Simulation summary

Calculations on MnTi2N3 (space group I4/mmm) with DFT (r2SCAN) yield a net magnetic moment of 0.00 μB per formula unit.
Calculations on Fe6PtPdNi2 (space group P4mm) with DFT (r2SCAN) (remark: another spin order may be lower) yield a net magnetic moment of 19.68 μB/formula unit.
Calculations on FeTi(PO4)2 (space group P21/m) with r2SCAN+U yield a total magnetic moment of 0.00 μB per formula unit.
With DFT (r2SCAN), we obtain for Ti8MnPd3In4 (space group P4/mmm) a total magnetic moment of 0.00 μB per formula unit.
With AM05, we obtain for B20 MnSi (space group P213) a total magnetic moment of 0.87 μB per formula unit.
Calculations on Mo2PdNiSi2 (space group F-43m) with optPBE-vdW (remark: another spin order may be lower) yield a net moment per formula unit of 1.28 μB.
With DFT (r2SCAN), we obtain for LiRhF4 (space group I41md) a magnetic moment of 0.00 μB per formula unit.
With DFT (PBEsol), we obtain for Sr2MnAlO6 (space group P4/mmm) (remark: another spin order may be lower) a magnetic moment of 2.31 μB/formula unit.
Calculations on Zn11P6S2 (space group I-43m) with r2SCAN+rVV10 yield a magnetic moment of 0.00 μB/formula unit.
With DFT (r2SCAN), we obtain for Cu2Zn2O3 (space group C2) a total magnetic moment of 0.00 μB/formula unit.
Calculations on LaNi2NO5 (space group P1) with r2SCAN+U yield a magnetic moment of 0.00 μB per formula unit.
Calculations on Ta6CoSb (space group Pm-3) with DFT (r2SCAN) yield a total magnetic moment of 0.00 μB per formula unit.
Calculations on MnOs4Co2Pd (space group I4/mmm) with hybrid DFT (HSE06) (remark: doubtful: the cell isn't fully relaxed; another spin order may be lower) yield a magnetic moment of 8.22 μB/formula unit.
With DFT (r2SCAN), we obtain for V2FeNi (space group P4/mmm) a total spin moment per formula unit of 1.81 μB.
Calculations on KCu3Te3 (space group Immm) with r2SCAN+rVV10 yield a magnetic moment of 0.00 μB/formula unit.
Calculations on SbSeBr (antimony selenide bromide) (space group Pnma) with hybrid DFT (HSE06) yield a net moment of 0.00 μB/formula unit.
With DFT (PBE), we obtain for Ge2TeS (space group Pmc21) a total magnetic moment of 0.00 μB per formula unit.
With r2SCAN+rVV10, we obtain for As4S3 (tetraarsenic trisulfide) (space group P213) a net moment per formula unit of 0.00 μB.
With r2SCAN+rVV10, we obtain for Cu2ZrTe3 (space group C2/m) a net moment m per formula unit of 0.00 μB.
With r2SCAN+SOC, we obtain for Ce2Li2O2TeS (space group Imma) (remark: another spin order may be lower) a total magnetic moment of 1.95 μB per formula unit.
Calculations on InNi5 (space group P-62m) with DFT (r2SCAN) (remark: another spin order may be lower) yield a total magnetic moment per formula unit of 2.21 μB.
Calculations on Li3ScCuGa3 (space group R3m) with DFT (r2SCAN) yield a total magnetic moment per formula unit of 0.00 μB.
With DFT (PBEsol), we obtain for Sc3Rh4Hg2H (space group I4/mmm) a total magnetic moment of 0.00 μB per formula unit.
With BEEF-vdW, we obtain for EuCuAs (space group P-62m) (remark: another spin order may be lower) a net moment per formula unit of 6.97 μB.
With DFT (r2SCAN), we obtain for Au2TiSn (space group P4/mmm) a net magnetic moment of 0.00 μB per formula unit.
Calculations on TiSnO4 (space group Cmmm) with hybrid DFT (HSE06) yield a net magnetic moment of 0.00 μB/formula unit.
Calculations on K2BaAu4 (space group Pmma) with DFT (r2SCAN) yield a total magnetic moment of 0.00 μB per formula unit.
Calculations on CaFe2Sb2(PO4)6 (space group R-3) with r2SCAN+U yield a net moment m per formula unit of 0.00 μB.
With OFR2, we obtain for Pb2UCoO6 (space group Fm-3m) (remark: another spin order may be lower) a net magnetic moment of 1.0 μB per formula unit.
With DFT (r2SCAN), we obtain for Fe3Pt4Cu (space group P4/mmm) a net moment of 10.93 μB/formula unit.
Calculations on GeCu2O4 (space group Fddd) with r2SCAN+D3(BJ)-ATM yield a total spin moment of 0.00 μB per formula unit.
With DFT (r2SCAN), we obtain for Zr2GaC (space group P63/mmc) a magnetic moment of 0.00 μB/formula unit.